r2SCAN with HSE06 band edges run on orthorhombic Ta2Pd3Se8 (space group #55), vacancy on the Pd sublattice, 2a site at (0, 0, 0) finished: emission FWHM at 300 K for electron capture in charge state +1 = 0.30 eV